{"compound": "HfTiPd", "space_group": "P4/mmm", "method": "DFT-r2SCAN", "ħω_p (intraband, unscreened) [eV]": 4.06, "minimum Drude plasma frequency over polarization directions [eV]": 3.37, "energy of the lowest plasmon mode [eV]": 13.72, "−ε′/ε″ (633 nm)": 0.11, "solar absorptivity of the opaque material [%]": 39, "T_vis of a 10 nm film [%]": 17}
{"compound": "Ba2NiPdZn6", "space_group": "Fm-3m", "method": "DFT-r2SCAN", "ħω_p (intraband, unscreened) [eV]": 2.89, "energy of the lowest plasmon mode [eV]": 10.56, "solar absorptivity of the opaque material [%]": 51, "T_vis of a 10 nm film [%]": 20, "average interband contribution to Im(ε) in the 800–2500 nm range": 16}
{"compound": "CaMg2Pd4Sn", "space_group": "R-3m", "method": "DFT-r2SCAN", "ħω_p (intraband, unscreened) [eV]": 5.56, "minimum Drude plasma frequency over polarization directions [eV]": 4.76, "energy of the lowest plasmon mode [eV]": 12.08, "−ε′/ε″ (633 nm)": 0.57, "solar absorptivity of the opaque material [%]": 36, "T_vis of a 10 nm film [%]": 38}
{"compound": "TiPd6In5", "space_group": "Cmmm", "method": "DFT-r2SCAN", "ħω_p (intraband, unscreened) [eV]": 3.95, "minimum Drude plasma frequency over polarization directions [eV]": 3.04, "energy of the lowest plasmon mode [eV]": 12.16, "−ε′/ε″ (633 nm)": 0.48, "solar absorptivity of the opaque material [%]": 37, "T_vis of a 10 nm film [%]": 27}
{"compound": "HfTiCN", "space_group": "R3m", "method": "DFT-r2SCAN", "ħω_p (intraband, unscreened) [eV]": 6.17, "minimum Drude plasma frequency over polarization directions [eV]": 6.09, "energy of the lowest plasmon mode [eV]": 17.63, "solar absorptivity of the opaque material [%]": 46, "T_vis of a 10 nm film [%]": 61, "hyperbolic bandwidth [eV]": 0.00}
{"compound": "Au2Sn", "space_group": "I4/mmm", "method": "DFT-r2SCAN", "ħω_p (intraband, unscreened) [eV]": 7.55, "minimum Drude plasma frequency over polarization directions [eV]": 6.47, "energy of the lowest plasmon mode [eV]": 10.06, "−ε′/ε″ (633 nm)": 0.63, "solar absorptivity of the opaque material [%]": 26, "T_vis of a 10 nm film [%]": 19}
{"compound": "SrReO2N", "space_group": "Pmma", "method": "DFT-r2SCAN", "ħω_p (intraband, unscreened) [eV]": 4.15, "minimum Drude plasma frequency over polarization directions [eV]": 1.87, "energy of the lowest plasmon mode [eV]": 13.80, "solar absorptivity of the opaque material [%]": 51, "hyperbolic bandwidth [eV]": 1.07}
{"compound": "Hf5TiIn2", "space_group": "I4/mmm", "method": "DFT-r2SCAN", "ħω_p (intraband, unscreened) [eV]": 4.00, "minimum Drude plasma frequency over polarization directions [eV]": 3.42, "energy of the lowest plasmon mode [eV]": 14.92, "solar absorptivity of the opaque material [%]": 44, "T_vis of a 10 nm film [%]": 21, "hyperbolic bandwidth [eV]": 0.00}
{"compound": "Ag3AuZn4", "space_group": "I4/mmm", "method": "DFT-r2SCAN", "ħω_p (intraband, unscreened) [eV]": 8.93, "minimum Drude plasma frequency over polarization directions [eV]": 8.83, "energy of the lowest plasmon mode [eV]": 10.26, "−ε′/ε″ (633 nm)": 1.5, "solar absorptivity of the opaque material [%]": 17, "T_vis of a 10 nm film [%]": 35}
{"compound": "SrAg6Zn2", "space_group": "P4/mmm", "method": "DFT-r2SCAN", "ħω_p (intraband, unscreened) [eV]": 5.49, "minimum Drude plasma frequency over polarization directions [eV]": 4.89, "energy of the lowest plasmon mode [eV]": 7.45, "−ε′/ε″ (633 nm)": 2.3, "solar absorptivity of the opaque material [%]": 17, "T_vis of a 10 nm film [%]": 40}
{"compound": "CaNiCuGe2", "space_group": "I-4m2", "method": "DFT-r2SCAN", "ħω_p (intraband, unscreened) [eV]": 5.62, "minimum Drude plasma frequency over polarization directions [eV]": 5.38, "energy of the lowest plasmon mode [eV]": 15.24, "−ε′/ε″ (633 nm)": 0.19, "solar absorptivity of the opaque material [%]": 41, "T_vis of a 10 nm film [%]": 48}
{"compound": "Cu2CdMnS4", "space_group": "I-42m", "method": "DFT-r2SCAN", "ħω_p (intraband, unscreened) [eV]": 2.19, "minimum Drude plasma frequency over polarization directions [eV]": 2.05, "energy of the lowest plasmon mode [eV]": 1.61, "spectral width of the transmission window above the plasmon [eV]": 0.73, "solar absorptivity of the opaque material [%]": 62, "T_vis of a 10 nm film [%]": 86}
{"compound": "LaPd2PtP", "space_group": "P4/nmm", "method": "DFT-r2SCAN", "ħω_p (intraband, unscreened) [eV]": 3.45, "minimum Drude plasma frequency over polarization directions [eV]": 3.25, "energy of the lowest plasmon mode [eV]": 13.29, "solar absorptivity of the opaque material [%]": 46, "T_vis of a 10 nm film [%]": 28, "hyperbolic bandwidth [eV]": 0.00}
{"compound": "V2FePtN", "space_group": "P4/mmm", "method": "DFT-r2SCAN", "ħω_p (intraband, unscreened) [eV]": 4.61, "minimum Drude plasma frequency over polarization directions [eV]": 4.51, "energy of the lowest plasmon mode [eV]": 11.32, "−ε′/ε″ (633 nm)": 0.16, "solar absorptivity of the opaque material [%]": 38, "T_vis of a 10 nm film [%]": 21}
{"compound": "Y2RhZn", "space_group": "P2_1/m", "method": "DFT-r2SCAN", "ħω_p (intraband, unscreened) [eV]": 3.52, "minimum Drude plasma frequency over polarization directions [eV]": 2.62, "energy of the lowest plasmon mode [eV]": 12.88, "−ε′/ε″ (633 nm)": 0.31, "solar absorptivity of the opaque material [%]": 39, "T_vis of a 10 nm film [%]": 33}
{"compound": "Sc3Mg3In2", "space_group": "Pm", "method": "DFT-r2SCAN", "ħω_p (intraband, unscreened) [eV]": 2.87, "minimum Drude plasma frequency over polarization directions [eV]": 2.57, "energy of the lowest plasmon mode [eV]": 12.36, "−ε′/ε″ (633 nm)": 0.14, "solar absorptivity of the opaque material [%]": 43, "T_vis of a 10 nm film [%]": 25}
{"compound": "YPtSn", "space_group": "Pnma", "method": "DFT-r2SCAN", "ħω_p (intraband, unscreened) [eV]": 3.91, "minimum Drude plasma frequency over polarization directions [eV]": 3.21, "energy of the lowest plasmon mode [eV]": 14.27, "solar absorptivity of the opaque material [%]": 49, "T_vis of a 10 nm film [%]": 36, "hyperbolic bandwidth [eV]": 0.00}
{"compound": "La4AgGeO", "space_group": "Cmcm", "method": "DFT-r2SCAN", "ħω_p (intraband, unscreened) [eV]": 1.85, "minimum Drude plasma frequency over polarization directions [eV]": 1.70, "energy of the lowest plasmon mode [eV]": 11.39, "−ε′/ε″ (633 nm)": 0.20, "solar absorptivity of the opaque material [%]": 48, "T_vis of a 10 nm film [%]": 36}
{"compound": "Cs3PdAu2Br9", "space_group": "P-3m1", "method": "r2SCAN+rVV10", "ħω_p (intraband, unscreened) [eV]": 3.30, "energy of the lowest plasmon mode [eV]": 2.08, "spectral width of the transmission window above the plasmon [eV]": 0.00, "−ε′/ε″ (633 nm)": 0.42, "solar absorptivity of the opaque material [%]": 54, "T_vis of a 10 nm film [%]": 82}
{"compound": "MgNiP", "space_group": "Pnma", "method": "DFT-r2SCAN", "ħω_p (intraband, unscreened) [eV]": 3.90, "minimum Drude plasma frequency over polarization directions [eV]": 2.38, "energy of the lowest plasmon mode [eV]": 1.80, "spectral width of the transmission window above the plasmon [eV]": 0.00, "solar absorptivity of the opaque material [%]": 53, "T_vis of a 10 nm film [%]": 43}
{"compound": "AgZn7Al4", "space_group": "P-3m1", "method": "DFT-r2SCAN", "ħω_p (intraband, unscreened) [eV]": 7.80, "minimum Drude plasma frequency over polarization directions [eV]": 6.29, "energy of the lowest plasmon mode [eV]": 13.23, "−ε′/ε″ (633 nm)": 1.9, "solar absorptivity of the opaque material [%]": 14, "T_vis of a 10 nm film [%]": 12}
{"compound": "CaAu4Zn9", "space_group": "I4/mcm", "method": "DFT-r2SCAN", "ħω_p (intraband, unscreened) [eV]": 4.64, "minimum Drude plasma frequency over polarization directions [eV]": 4.36, "energy of the lowest plasmon mode [eV]": 10.52, "−ε′/ε″ (633 nm)": 0.54, "solar absorptivity of the opaque material [%]": 27, "T_vis of a 10 nm film [%]": 21}
{"compound": "B20 PtAl", "method": "DFT-r2SCAN", "ħω_p (intraband, unscreened) [eV]": 2.91, "energy of the lowest plasmon mode [eV]": 21.34, "solar absorptivity of the opaque material [%]": 45, "T_vis of a 10 nm film [%]": 25, "average interband contribution to Im(ε) in the 800–2500 nm range": 26}
{"compound": "PdAu6In", "space_group": "P-6m2", "method": "DFT-r2SCAN", "ħω_p (intraband, unscreened) [eV]": 6.62, "minimum Drude plasma frequency over polarization directions [eV]": 6.35, "−ε′/ε″ (633 nm)": 1.0, "solar absorptivity of the opaque material [%]": 28, "T_vis of a 10 nm film [%]": 33, "hyperbolic bandwidth [eV]": 0.00}
{"compound": "CaMgAuGa", "space_group": "C2/m", "method": "DFT-r2SCAN", "ħω_p (intraband, unscreened) [eV]": 4.10, "minimum Drude plasma frequency over polarization directions [eV]": 3.83, "energy of the lowest plasmon mode [eV]": 11.69, "−ε′/ε″ (633 nm)": 0.49, "solar absorptivity of the opaque material [%]": 35, "T_vis of a 10 nm film [%]": 29}
{"compound": "Ba2La4Sb3O2", "space_group": "I4/mmm", "method": "r2SCAN+rVV10", "ħω_p (intraband, unscreened) [eV]": 2.38, "minimum Drude plasma frequency over polarization directions [eV]": 0.26, "energy of the lowest plasmon mode [eV]": 10.93, "solar absorptivity of the opaque material [%]": 66, "T_vis of a 10 nm film [%]": 56, "hyperbolic bandwidth [eV]": 0.05}
{"compound": "VIr", "space_group": "Cmcm", "method": "DFT-r2SCAN", "ħω_p (intraband, unscreened) [eV]": 1.86, "minimum Drude plasma frequency over polarization directions [eV]": 1.43, "energy of the lowest plasmon mode [eV]": 14.11, "solar absorptivity of the opaque material [%]": 37, "T_vis of a 10 nm film [%]": 8, "hyperbolic bandwidth [eV]": 0.00}
{"compound": "DyWC2", "space_group": "Pnma", "method": "DFT-r2SCAN", "ħω_p (intraband, unscreened) [eV]": 3.26, "minimum Drude plasma frequency over polarization directions [eV]": 2.49, "energy of the lowest plasmon mode [eV]": 17.16, "solar absorptivity of the opaque material [%]": 50, "T_vis of a 10 nm film [%]": 27, "hyperbolic bandwidth [eV]": 0.00}
{"compound": "Co5PtS8", "space_group": "F-43m", "method": "DFT-r2SCAN", "ħω_p (intraband, unscreened) [eV]": 1.59, "energy of the lowest plasmon mode [eV]": 23.13, "solar absorptivity of the opaque material [%]": 53, "T_vis of a 10 nm film [%]": 30, "average interband contribution to Im(ε) in the 800–2500 nm range": 26}
{"compound": "FeCo5", "space_group": "Cmmm", "method": "DFT-r2SCAN", "ħω_p (intraband, unscreened) [eV]": 7.16, "minimum Drude plasma frequency over polarization directions [eV]": 6.82, "energy of the lowest plasmon mode [eV]": 12.05, "−ε′/ε″ (633 nm)": 0.34, "solar absorptivity of the opaque material [%]": 31, "T_vis of a 10 nm film [%]": 20}
{"compound": "ZrCuAgZn", "space_group": "F-43m", "method": "DFT-r2SCAN", "ħω_p (intraband, unscreened) [eV]": 4.05, "energy of the lowest plasmon mode [eV]": 12.83, "−ε′/ε″ (633 nm)": 0.09, "solar absorptivity of the opaque material [%]": 47, "T_vis of a 10 nm film [%]": 35, "average interband contribution to Im(ε) in the 800–2500 nm range": 29}
{"compound": "LaMnRuGe2", "space_group": "I-4m2", "method": "DFT-r2SCAN", "ħω_p (intraband, unscreened) [eV]": 3.23, "minimum Drude plasma frequency over polarization directions [eV]": 2.98, "energy of the lowest plasmon mode [eV]": 15.25, "solar absorptivity of the opaque material [%]": 50, "T_vis of a 10 nm film [%]": 26, "hyperbolic bandwidth [eV]": 0.00}